Calculated properties

BaZnGa₂Al (I-4m2) was studied in PET-MAD-S 1.6 (machine-learned potential), where its unit-cell volume (Z = 2) equals 221.6 Å³.

PrNiSi₂ (Amm2) was studied in DFT-PBEsol, where its unit-cell volume (8 atoms) equals 154.7 Å³.

Within DFT-r2SCAN, ScAgPtZn (F-43m) is found to have a unit-cell volume of 264.6 Å³ and a number of atoms in the cell of 16.

Na2SrSnBr6 (R3) was studied in PET-OMAD-S (machine-learned potential), where its unit-cell volume (hexagonal axes) equals 976.3 Å³ and its number of atoms in the cell equals 30.

SrBiAsO₆ (P312) was studied in DFT-r2SCAN, where its unit-cell volume equals 128.1 Å³, its number of formula units Z equals 1 and its volume per atom equals 14.23 Å³.

Pd₇Ni (Fm-3m) was studied in TM (remark: doubtful: the run may have ended in a false, metastable or unconverged electronic or spin state), where its unit-cell volume equals 456.0 Å³, its number of atoms in the cell equals 32 and its volume per atom equals 14.25 Å³.

SrZrP₂ (R-3m) was studied in DFT-r2SCAN, where its unit-cell volume (hexagonal axes) equals 277.4 Å³, its number of atoms in the cell equals 12 and its volume per atom equals 23.12 Å³.

L12 Pd3Fe (Pm-3m) was studied in MEAM (force field), where its unit-cell volume (Z = 1) equals 56.92 Å³.

IrAgCuAl₉ (P4mm) was studied in DFT-PBE, where its unit-cell volume equals 186.2 Å³, its number of atoms in the cell equals 12 and its volume per atom equals 15.52 Å³.

HfGeSiO₆ (P2) was studied in DFT-r2SCAN, where its unit-cell volume equals 161.2 Å³, its number of formula units Z equals 1 and its volume per atom equals 17.91 Å³.

BaLaPd₂Sb₂ (P-3m1) was studied in DFT-r2SCAN, where its unit-cell volume (6 atoms) equals 167.5 Å³.

LaAg₃Sb₂ (P-3m1) was studied in r²SCAN+rVV10, where its unit-cell volume (Z = 1) equals 140.8 Å³.

ZnVAsO₆ (P-31c) was studied in DFT-r2SCAN, where its unit-cell volume equals 180.9 Å³, its number of atoms in the cell equals 18 and its volume per atom equals 10.05 Å³.

VWGe4 (C2/m) was studied in PET-MAD-S 1.6 (machine-learned potential), where its unit-cell volume equals 176.4 Å³ and its number of atoms in the cell equals 12.

ZnSnAs₂ (P-4m2) was studied in PBE+D3(BJ), where its unit-cell volume (4 atoms) equals 102.1 Å³.

Within DFT-PBE, Na2AgScF6 (Fm-3m) is found to have a unit-cell volume (Z = 4) of 677.8 Å³ and a volume per atom of 16.95 Å³.

Ba₂Sr₂Nb₂O₉ (C2/c) was studied in r²SCANh, where its unit-cell volume (60 atoms) equals 901.2 Å³.

MgZn₃Se₃Te (Pmm2) was studied in TPSS, where its unit-cell volume equals 202.2 Å³ and its number of formula units Z equals 1.

Within DFT-PBE, LiIrBeSi (F-43m) is found to have a unit-cell volume (Z = 4) of 185.6 Å³.

Within DFT-PBEsol, fluorite-type PtSn2 (Fm-3m) is found to have a unit-cell volume of 269.9 Å³, a number of formula units Z of 4 and a volume per atom of 22.49 Å³.

Ga2Al3P4As (Imm2) was studied in DFT-r2SCAN, where its unit-cell volume equals 416.9 Å³, its number of formula units Z equals 2 and its volume per atom equals 20.84 Å³.

Within PET-OMat-S (machine-learned potential), VCrMnGe (F-43m) is found to have a unit-cell volume (16 atoms) of 200.2 Å³.

cubic GeTe (Fm-3m) was studied in DFT-PBEsol, where its unit-cell volume equals 205.7 Å³ and its number of formula units Z equals 4.

La₆O₈(O₂) (C2/m) was studied in DFT-r2SCAN, where its unit-cell volume (32 atoms) equals 509.1 Å³.